[PBEsol] tantalum pentoxide (Ta2O5) [Pmmn, orthorhombic]: lowest optical phonon at the zone centre (negative if imaginary) = 14.95 cm⁻¹, mean lattice thermal conductivity at 300 K = 13.00 W/(m K), mean lattice thermal conductivity at 300 K with a single isotope of each element = 13.01 W/(m K); vs experiment: Ta2O5 (phase not stated): thermal conductivity 0.12 W/(m K) (cross-plane, 0.5-2.0 um sputtered film on silicon)
[r2SCAN+rVV10] ScInSb2S6 [R3m, rhombohedral], +1.5% biaxial strain in the (0001) plane: lowest optical phonon at the zone centre (negative if imaginary) = 19.37 cm⁻¹
[rVV10] Ni5SbTe2 [I4/mmm, tetragonal], at 2 GPa: lowest optical phonon at the zone centre (negative if imaginary) = 66.45 cm⁻¹
[HSE12] CaMg2Pt3 [P4/mmm]: lowest optical phonon at the zone centre (negative if imaginary) = 61.80 cm⁻¹
[r2SCAN+D3(BJ)] CF5NS2 [P-1, triclinic], at 1 GPa: lowest optical phonon at the zone centre (negative if imaginary) = 42.98 cm⁻¹
[PET-OMAD-S (machine-learned potential)] Sn4S2SeTe [Cm]: lowest optical phonon at the zone centre (negative if imaginary) = 13.41 cm⁻¹
[PBEsol] Hf3ZrN [Pm-3m, cubic]: lowest optical phonon at the zone centre (negative if imaginary) = 118.3 cm⁻¹, electron-phonon coupling constant λ = 0.444, electrons' mean free path at 300 K = 4.593 nm
[PBEsol] γ′-TiNi3: lowest optical phonon at the zone centre (negative if imaginary) = 206.4 cm⁻¹, electron-phonon coupling constant λ = 0.093, electrons' mean free path at 300 K = 35.16 nm
[r²SCAN] La2O2Te [P-3m1]: lowest optical phonon at the zone centre (negative if imaginary) = 99.30 cm⁻¹
[HSE06] ordered VGe0.25Sn0.75 [P-43m, cubic] (remark: not the ground state): lowest optical phonon at the zone centre (negative if imaginary) = -79.00 cm⁻¹
[HSE06] ordered ZnS0.25Se0.75 [P3m1, trigonal], at 6 GPa: lowest optical phonon at the zone centre (negative if imaginary) = 41.01 cm⁻¹
[PBEsol] NaLiCdO2 [C2/m, monoclinic], +1.5% biaxial strain in the (001) plane: lowest optical phonon at the zone centre (negative if imaginary) = 47.68 cm⁻¹
[HSE06] MnB4 [Pnnm]: lowest optical phonon at the zone centre (negative if imaginary) = 309.0 cm⁻¹
[BEEF-vdW] Si2CSn [Fmm2], -1.5% biaxial strain in the (010) plane: lowest optical phonon at the zone centre (negative if imaginary) = 142.3 cm⁻¹
[GFN1-xTB (tight binding)] SiGe4C [P3m1, trigonal], +2.25% uniaxial strain along [1-100], other dimensions held: lowest optical phonon at the zone centre (negative if imaginary) = 48.11 cm⁻¹
[r²SCAN] copper(I) hexafluoroantimonate (CuSbF6) [R-3, rhombohedral]: lowest optical phonon at the zone centre (negative if imaginary) = 64.08 cm⁻¹
[PBEsol] CsRbAuF6 [Cm, monoclinic], +1% biaxial strain in the (010) plane: lowest optical phonon at the zone centre (negative if imaginary) = 50.76 cm⁻¹
[r2SCAN+D3(BJ)] RbAgH2Br4 [I222, orthorhombic]: lowest optical phonon at the zone centre (negative if imaginary) = 18.99 cm⁻¹, mean electronic relative permittivity = 3.187, long-wavelength refractive index (mean over directions) = 1.785
[MACE-MPA-0+D3(BJ) (machine-learned potential)] NaBe4As3 [P4/mmm, tetragonal]: lowest optical phonon at the zone centre (negative if imaginary) = 60.89 cm⁻¹
[r²SCAN] rutile GeO2 [P42/mnm], +1.5% shear strain between [001] and [100]: lowest optical phonon at the zone centre (negative if imaginary) = 166.3 cm⁻¹
[r²SCAN] MgPt2In [I4/mmm, tetragonal], +3% biaxial strain in the (001) plane: lowest optical phonon at the zone centre (negative if imaginary) = 71.37 cm⁻¹
[PBEsol+D3(BJ)] cubic perovskite cesium magnesium chloride [Pm-3m, cubic]: lowest optical phonon at the zone centre (negative if imaginary) = 85.58 cm⁻¹
[PET-OMat-S (machine-learned potential)] Al2B4N3P3 [C222, orthorhombic]: lowest optical phonon at the zone centre (negative if imaginary) = 175.7 cm⁻¹, mean lattice thermal conductivity at 300 K = 25.68 W/(m K), mean lattice thermal conductivity at 300 K with a single isotope of each element = 25.94 W/(m K)
[MACE-MPA-0 (machine-learned potential)] HfCo2Ga [Fm-3m], -3% uniaxial strain along [111], other dimensions held: lowest optical phonon at the zone centre (negative if imaginary) = 197.0 cm⁻¹
[PBEsol] ordered Sb2S2.5Te0.5 [C2/m, monoclinic]: lowest optical phonon at the zone centre (negative if imaginary) = -95.97 cm⁻¹
[r²SCAN] MgCu2Se2 [P-3m1, trigonal]: lowest optical phonon at the zone centre (negative if imaginary) = 74.03 cm⁻¹
[PET-OMat-S (machine-learned potential)] YSc4Ir5 [P4/mmm]: lowest optical phonon at the zone centre (negative if imaginary) = 49.39 cm⁻¹
[PBEsol] ZnCdS2 [I-42d]: lowest optical phonon at the zone centre (negative if imaginary) = 63.47 cm⁻¹, mean electronic relative permittivity = 6.274, long-wavelength refractive index (mean over directions) = 2.505
[N12] SiO2 [C2]: lowest optical phonon at the zone centre (negative if imaginary) = -25.46 cm⁻¹
[PET-MAD-S 1.6 (machine-learned potential)] InGaY2N4 [R3m, rhombohedral]: lowest optical phonon at the zone centre (negative if imaginary) = 50.06 cm⁻¹
[SevenNet-0 (machine-learned potential)] CoNi2Ga3 [P4/mmm], at 2 GPa: lowest optical phonon at the zone centre (negative if imaginary) = 97.19 cm⁻¹
[PET-OMat-S+D3(BJ) (machine-learned potential)] ZnPbP2 [I-42d], +2% biaxial strain in the (001) plane: lowest optical phonon at the zone centre (negative if imaginary) = 58.94 cm⁻¹